compound & symmetry & case & theory & best power factor with electrons, as a mean over directions, by a model fitted to full matrix elements [μW/(cm K²)] \\
\hline
tetragonal Ag1 Ga1 Se4 Zn2 & I$\bar{4}$ & carriers: electrons & a model fitted to full electron-phonon transport (PBEsol, on bands fitted to HSE06's) & 7.8 \\